Pr2BiTe (I41/amd, No. 141) was studied in r²SCAN+rVV10, where its elongation ratio of the Wulff shape equals 1, its flatness of the crystal's equilibrium form equals 1.004, its Wulff-averaged surface energy equals 0.60 J/m2, its E_form (5 nm NP) equals -1.301 eV per atom and its equilibrium morphology sphericity equals 0.81.
Cu5O2(AsO4)2 (P-1) was studied in r²SCAN, where its √⟨u_a²⟩ of O at 298 K equals 0.092 Å, its rms displacement u_rms of O along [010] at T = 298 K equals 0.093 Å and its root-mean-square displacement of oxygen along the c axis at 298 K equals 0.103 Å.
Within r²SCAN, ScMgRhSn (F-43m) is found to have an average Bader volume of Sc of 11.8 Å^3, an average Bader volume of Mg of 5.9 Å^3, an average Bader volume of Rh of 26.2 Å^3 and an average Bader volume of Sn of 27.1 Å^3.
Within r²SCAN, the (001) surface of MnFeCuGe2 (Pmma) (ending in 2 Cu over Fe) is found to have a work function φ of 4.63 eV.
Zn replacing Ga (ZnGa) in Ba4SrGaAl5 (P-6m2, No. 187) (1 in 4) was studied in GGA-PBEsol, where its substitution energy E_sub equals 0.58 eV.
Within HSE06 with spin–orbit coupling, hole carriers in Sr2CaP2 (Cmc21, No. 36) is found to have a maximum power factor per unit relaxation time (PF/τ) at 300 K of 7.8 ×10¹⁰ W/(m K² s), a maximum power factor per unit relaxation time (PF/τ) at 600 K of 17 ×10¹⁰ W/(m K² s) and a maximum power factor per unit relaxation time (PF/τ) at 900 K of 23 ×10¹⁰ W/(m K² s).
Within r²SCAN with HSE06 band edges, Cd replacing Y (CdY) in cubic Y2O3 (site 8a at 0 0 0, in the growth that favours it most) is found to have an E_form (EF at midgap) of 0.29 eV.
MgNi4Ag (F-43m, No. 216) was studied in r²SCAN with spin–orbit coupling, where its nickel orbital moment m_orb for S ∥ a equals 0.033 μ_B.
Within r²SCAN with spin–orbit coupling, Ta3S5 (P1, No. 1) (remark: The undoped crystal's own electrons and holes change the coefficient by 10 μV/K or more up to 10²⁰ per cm³ at 300 K, up to 10²⁰ at 600 K and up to 10²⁰ at 900 K, and the second set's often at heavier doping and lower temperature too. Those values hang on the overlap, and on giving electrons and holes the same relaxation time. r2SCAN can close a real gap. HSE06 gives these bands no gap) is found to have a S (undoped, highest-σ direction, 300 K) of 18 μV/K, a S (undoped, highest-σ direction, 600 K) of 37 μV/K, a S (undoped, highest-σ direction, 900 K) of 70 μV/K, a zero-doping Seebeck coefficient at 300 K in the second most conductive principal direction of -18 μV/K, a zero-doping Seebeck coefficient at 600 K in the second most conductive principal direction of 10 μV/K and a zero-doping Seebeck coefficient at 900 K in the second most conductive principal direction of 34 μV/K.
LaSc5Zn6 (Immm) was studied in r²SCAN, where its worst-axis ρ0λ equals 21.0 ×10⁻¹⁶ Ω m² and its transport spin polarization equals -22 %.
Within HSE, In5AlP4As2 (P3m1, No. 156) (+2.4% biaxial strain in the (0001) plane, other dimensions held) (remark: without LO-TO splitting) is found to have a highest phonon wavenumber at q = 0 (without LO–TO splitting) of 416 1/cm.
Within r²SCAN, Sr3Au3Sn (C2/m) is found to have a Drude plasma frequency of 2.81 eV, a Fermi velocity vF (rms) of 4.24 ×10⁵ m/s, a resistivity–mean free path product (ρλ) of 28.2 ×10⁻¹⁶ Ω m², a lowest plasma frequency ωp of 1.66 eV, an ωp,max of 3.36 eV and a product of bulk resistivity and mean free path (ρ0λ) along the optimal axis of 19.1 ×10⁻¹⁶ Ω m².